DFT results

| Crystal | Space group | System | Method | Result |
|---|---|---|---|---|
| La2PtAl3 | R-3m | at 1 GPa | HSE | lowest optical phonon at the zone centre (negative if imaginary) 83.54 cm⁻¹ |
| orthorhombic ordered In0.5Al0.5PS4 | #16 | - | r2SCAN+rVV10 | energy above hull 67 meV/atom; cohesive energy 3.70 eV/atom; density 2.35 g/cm³ |
| monoclinic CsO3 | #14 | - | r2SCAN and HSE06 | electronic permittivity 2.43; ionic permittivity 3.69; refractive index 1.56; birefringence 0.217; reflectance below the gap 0.048; electronic polarisability 6.31 Å³ per formula unit |
| Zr3Ir2Zn3 | P-62m | - | r²SCAN | width of hyperbolic range 0.00 eV; mean interband ε2 from 800 to 2500 nm 56 |
| hexagonal HfZnAl | #194 | - | r²SCAN | volume 17 Å³ per atom |
| rhombohedral Ti3TaS8 | #166 | - | r2SCAN+rVV10 | unscreened plasma energy of free electrons 2.67 eV; least unscreened plasma energy over polarisations 1.33 eV; lowest plasmon 0.69 eV; width of clear window above plasmon 0.00 eV; sunlight absorbed by an opaque piece 64 %; daylight through a 10 nm film 42 % |
| m-MgB12C2 | - | free holes | HSE06 + spin-orbit coupling | Seebeck coefficient at 900 K (doping 1e+18 per cm³) 737 μV/K; Seebeck coefficient at 900 K (doping 1e+19 per cm³) 539 μV/K; Seebeck coefficient at 900 K (doping 1e+20 per cm³) 342 μV/K; Seebeck coefficient at 900 K (doping 1e+21 per cm³) 161 μV/K |
| monoclinic Gd8Sn3O8 | #12 | - | r²SCAN | bulk modulus 91 GPa |
| CdZnSi2P4 | I-4 | - | HSE | electronic permittivity 8.98; refractive index 3.00; birefringence 0.009; reflectance below the gap 0.250; electronic polarisability 27.9 Å³ per formula unit |
| monoclinic RuPSe | #14 | - | r²SCAN | highest phonon frequency 413 cm-1; highest longitudinal phonon frequency at gamma 411 cm-1; mean phonon frequency 253 cm-1; Debye temperature of the mean phonon frequency 486 K; widest phonon gap 13 cm-1; zero point energy 47.1 meV/atom |
| cubic LiCl (100) grown on trigonal AgScSe2 (10-14) | - | - | r2SCAN+rVV10 | work of separation 0.328 J/m²; shortest distance across 2.53 Å; interface dipole -0.944 eV |
| NiC2N2H4S4 | P21/c | - | r2SCAN + spin-orbit coupling | valence spin splitting 0.00 meV; valence spin splitting coefficient α 0.00 eV Å; conduction spin splitting 0.00 meV; conduction spin splitting coefficient α 0.00 eV Å |